Simulation summary

## K₂Be₅As₄ in Cmcm, orthorhombic
r²SCAN shifted to the HSE06 gap results
refractive index along the a axis at 589 nm: 3.15
refractive index n along [010] at λ = 589 nm: 3.29
refractive index at 589 nm for light polarized along c: 3.20

## C₁₇H₁₆N₂ in P1̄, triclinic, Vac_H, 2i site, fractional coordinates 0.44, 0.54, 0.37, in equilibrium with the competing phases the host would decompose into
r²SCAN+rVV10 with HSE06 band edges results
charge-state +1 formation energy (EF at the VB maximum): 0.59 eV
charge-state 0 formation energy (EF at the VB maximum): 1.66 eV
charge-state -1 formation energy (EF at the VB maximum): 5.45 eV

## LuOBr in P4/nmm, electrons
HSE06 + SOC results
max. power factor/τ (Seebeck magnitude ≥ 100 μV/K, T = 300 K): 4.1 ×10¹⁰ W/(m K² s)
max. power factor/τ (Seebeck magnitude ≥ 100 μV/K, T = 600 K): 14 ×10¹⁰ W/(m K² s)
max. power factor/τ (Seebeck magnitude ≥ 100 μV/K, T = 900 K): 29 ×10¹⁰ W/(m K² s)

## C14H18Cl2N2Pd in P-1
HSE06 hybrid DFT results
theoretical bandgap energy: 4.11 eV

## Ru9Zn7Sb8 in Fm-3m
r2SCAN meta-GGA results
DOS at EF with SOC: 0.36 per eV per atom

## SrCaCu₂H₆ in C2/c, monoclinic
r2SCAN meta-GGA results
electron density-of-states effective mass: 0.43 mₑ
conduction band effective density of states Nc at 300 K: 7.2e+18 cm^-3
ΔE to next CB: 1.27 eV
hole effective mass mh*: 0.65 mₑ
density of states effective mass of holes: 0.97 mₑ
effective DOS Nv (T = 300 K): 2.4e+19 cm^-3

## Sc₆SbAs₂Se₃ in C2/m, monoclinic
r2SCAN meta-GGA results
theoretical bandgap energy: 0.00 eV

## Mg₄Ta₃NbN₈ in R3̄m, rhombohedral
HSE06 hybrid DFT results
theoretical band gap in the presence of spin-orbit coupling: 0.00 eV

## ScCrW₄ in Cm, monoclinic, P = 6 GPa
r2SCAN meta-GGA results
average volume per atom: 15.4 Å³ per atom

## CaAl₂SiO₆ in Cc, monoclinic, Al_Ca
r²SCAN with HSE06 band edges results
(+/0) donor level above the valence band: 4.97 eV
(+/0) donor level below the conduction band: 1.67 eV
(0/-) acceptor level above the valence band: 5.80 eV
(0/-) acceptor level below the conduction band: 0.84 eV

## ZrCo5Si3 in P63/m
r2SCAN meta-GGA results
shear modulus G: 105 GPa
Young modulus: 271 GPa
Poisson ratio (ν): 0.29
density ρ: 7.22 g/cm3
K: 211 GPa
elastic anisotropy (universal index): 0.25

## cubic yttrium(III) oxide
r2SCAN meta-GGA results
F_vib including zero-point energy at 50 K: 60 meV atom⁻¹
F_vib including zero-point energy at 100 K: 58 meV atom⁻¹
F_vib including zero-point energy at 200 K: 50 meV atom⁻¹
F_vib including zero-point energy at 298 K: 33 meV atom⁻¹
F_vib including zero-point energy at 600 K: -55 meV atom⁻¹
F_vib including zero-point energy at 1000 K: -228 meV atom⁻¹

## HfCo₂B₂ in I4/mmm, tetragonal
r2SCAN meta-GGA results
Fermi-level density of states: 0.32 per eV per atom

## Ni₉Zn₂Ga in P4/mmm, tetragonal
r2SCAN meta-GGA results
imaginary dielectric function ε2 (interband only) at 0.5 eV: 49
imaginary dielectric function ε2 (interband only) at 0.75 eV: 67
imaginary dielectric function ε2 (interband only) at 1 eV: 69
imaginary dielectric function ε2 (interband only) at 1.25 eV: 42
imaginary dielectric function ε2 (interband only) at 1.5 eV: 29
imaginary dielectric function ε2 (interband only) at 2 eV: 21

## TiAg₂Al in Fm3̄m, cubic
AM05 results
average volume per atom: 16.2 Å³ per atom

## C₈H₁₆ in P2₁/c, monoclinic
r²SCAN+rVV10 results
electron effective mass perpendicular to the ab plane: 1.0 mₑ
b-axis electron effective mass: 1.5 mₑ
a-axis electron effective mass: 2.0 mₑ